Simulation summary

r2SCAN run on BiGeTe3 in R-3 finished: magnetic moment per formula unit = 0.00 μB
PBEsol run on intermetallic PdNi in R3̄m finished: net moment = 1.00 μB/formula unit